Simulation summary

## C18H14BrN (No. 1)
r2SCAN+rVV10 results
energy above the convex hull: 265 meV atom⁻¹
crystal binding energy relative to isolated atoms: 5.16 eV per atom
crystal density: 1.53 g/cc

## PuCo2Br8 (No. 12)
r2SCAN+U+rVV10 results
energy above the convex hull: 103 meV atom⁻¹
crystal density: 4.86 g/cc
E_form (SOC): -0.991 eV per atom

## WHfMgO6 (No. 102)
r2SCAN meta-GGA results
energy above the convex hull: 66 meV atom⁻¹
crystal binding energy relative to isolated atoms: 6.65 eV per atom
crystal density: 7.73 g/cc
E_form (SOC): -2.963 eV per atom

## SrCuUS4 (P21/m)
r2SCAN meta-GGA results
energy above the convex hull: 34 meV atom⁻¹
crystal binding energy relative to isolated atoms: 4.84 eV per atom
crystal density: 5.69 g/cc
E_form (SOC): -1.558 eV per atom

## La3SnO6 (R-3)
r2SCAN meta-GGA results
energy above the convex hull: 104 meV atom⁻¹
crystal binding energy relative to isolated atoms: 6.34 eV per atom
crystal density: 5.99 g/cc
E_form (SOC): -3.126 eV per atom

## WNaRbSe4 (No. 11)
r2SCAN+rVV10 results
energy above the convex hull: 27 meV atom⁻¹
crystal binding energy relative to isolated atoms: 3.90 eV per atom
crystal density: 4.72 g/cc
E_form (SOC): -0.872 eV per atom

## CoK3O3 (No. 176)
r2SCAN+U results
energy above the convex hull: 13 meV atom⁻¹
crystal density: 2.66 g/cc

## ReAg2KBr8 (No. 2)
r2SCAN+rVV10 results
energy above the convex hull: 45 meV atom⁻¹
crystal binding energy relative to isolated atoms: 2.90 eV per atom
crystal density: 5.24 g/cc
E_form (SOC): -0.632 eV per atom

## Pr3SbO7 (No. 63)
r2SCAN meta-GGA results
remark: 4f levels left out
energy above the convex hull: 0.0 meV atom⁻¹
crystal density: 6.73 g/cc
E_form (SOC): -3.052 eV per atom

## C10H8CuN2O6V2 (No. 2)
r2SCAN+rVV10 results
energy above the convex hull: 198 meV atom⁻¹
crystal binding energy relative to isolated atoms: 5.37 eV per atom
crystal density: 2.32 g/cc

## KCsGeSeS2 (No. 12)
r2SCAN+rVV10 results
energy above the convex hull: 0.0 meV atom⁻¹
crystal binding energy relative to isolated atoms: 3.54 eV per atom
crystal density: 3.43 g/cc

## C24H18N6O2 (No. 2)
r2SCAN+rVV10 results
energy above the convex hull: 236 meV atom⁻¹
crystal binding energy relative to isolated atoms: 5.27 eV per atom
crystal density: 1.56 g/cc

## Ag2As2O7 (C2/c)
r2SCAN meta-GGA results
energy above the convex hull: 48 meV atom⁻¹
crystal binding energy relative to isolated atoms: 3.71 eV per atom
crystal density: 4.98 g/cc

## Na4LiPu3O12 (Im-3m)
r2SCAN meta-GGA results
energy above the convex hull: 106 meV atom⁻¹
crystal binding energy relative to isolated atoms: 4.84 eV per atom
crystal density: 5.89 g/cc
E_form (SOC): -2.434 eV per atom

## Sn2CdO2IBr (No. 8)
r2SCAN+rVV10 results
energy above the convex hull: 81 meV atom⁻¹
crystal binding energy relative to isolated atoms: 3.55 eV per atom
crystal density: 5.89 g/cc
E_form (SOC): -1.121 eV per atom

## Pa6BCl15 (No. 229)
r2SCAN+rVV10 results
energy above the convex hull: 84 meV atom⁻¹
crystal binding energy relative to isolated atoms: 5.01 eV per atom
crystal density: 5.20 g/cc
E_form (SOC): -1.955 eV per atom

## C16H28Mg3N2O24 (No. 2)
r2SCAN+rVV10 results
energy above the convex hull: 93 meV atom⁻¹
crystal binding energy relative to isolated atoms: 4.76 eV per atom
crystal density: 1.84 g/cc

## PuKBr4 (No. 12)
r2SCAN+rVV10 results
energy above the convex hull: 71 meV atom⁻¹
crystal binding energy relative to isolated atoms: 3.67 eV per atom
crystal density: 4.65 g/cc
E_form (SOC): -1.889 eV per atom

## CsLa2Ag3S5 (Cmcm)
r2SCAN+rVV10 results
energy above the convex hull: 0.0 meV atom⁻¹
crystal binding energy relative to isolated atoms: 4.56 eV per atom
crystal density: 5.35 g/cc

## Al4Na3KGe4O16 (No. 4)
r2SCAN meta-GGA results
energy above the convex hull: 3 meV atom⁻¹
crystal binding energy relative to isolated atoms: 5.28 eV per atom
crystal density: 3.30 g/cc

## Al2MnTeO8 (No. 65)
r2SCAN+U results
energy above the convex hull: 40 meV atom⁻¹
crystal density: 5.25 g/cc
E_form (SOC): -2.273 eV per atom

## C5H5ClN2 (P21/c)
r2SCAN+rVV10 results
energy above the convex hull: 272 meV atom⁻¹
crystal binding energy relative to isolated atoms: 4.80 eV per atom
crystal density: 1.65 g/cc

## NH4CdBr3 (No. 62)
r2SCAN+rVV10 results
energy above the convex hull: 0.0 meV atom⁻¹
crystal binding energy relative to isolated atoms: 2.96 eV per atom
crystal density: 4.05 g/cc

## TcHg2I8 (No. 12)
r2SCAN+rVV10 results
energy above the convex hull: 47 meV atom⁻¹
crystal binding energy relative to isolated atoms: 2.03 eV per atom
crystal density: 5.93 g/cc
E_form (SOC): -0.227 eV per atom

## BiAlCdTe (No. 160)
r2SCAN+rVV10 results
energy above the convex hull: 12 meV atom⁻¹
crystal binding energy relative to isolated atoms: 2.78 eV per atom
crystal density: 5.98 g/cc
E_form (SOC): -0.224 eV per atom

## W2Pr2O9 (No. 14)
r2SCAN meta-GGA results
remark: 4f levels left out
energy above the convex hull: 0.0 meV atom⁻¹
crystal density: 7.76 g/cc
E_form (SOC): -2.958 eV per atom
measured: density 7.81 g/cm³ (X-ray density)

## CoFr3H6 (No. 225)
r2SCAN meta-GGA results
energy above the convex hull: 0.0 meV atom⁻¹
crystal density: 6.43 g/cc
E_form (SOC): -0.217 eV per atom

## Rb2LiDyBr6 (Fm-3m)
r2SCAN+rVV10 results
remark: 4f levels left out
energy above the convex hull: 11 meV atom⁻¹
crystal density: 4.27 g/cc

## W2EuCsO8 (No. 15)
r2SCAN meta-GGA results
energy above the convex hull: 0.0 meV atom⁻¹
crystal binding energy relative to isolated atoms: 6.06 eV per atom
crystal density: 7.66 g/cc
E_form (SOC): -2.599 eV per atom

## NbAm2ScO6 (No. 14)
r2SCAN meta-GGA results
energy above the convex hull: 0.0 meV atom⁻¹
crystal binding energy relative to isolated atoms: 6.50 eV per atom
crystal density: 9.21 g/cc
E_form (SOC): -3.275 eV per atom

## RbTl2YCl6 (R3)
r2SCAN+rVV10 results
energy above the convex hull: 52 meV atom⁻¹
crystal binding energy relative to isolated atoms: 3.80 eV per atom
crystal density: 4.06 g/cc
E_form (SOC): -1.989 eV per atom

## K4(H6TeO6)(P4O12)·2H2O (No. 15)
r2SCAN meta-GGA results
energy above the convex hull: 28 meV atom⁻¹
crystal binding energy relative to isolated atoms: 4.31 eV per atom
crystal density: 2.62 g/cc
E_form (SOC): -1.760 eV per atom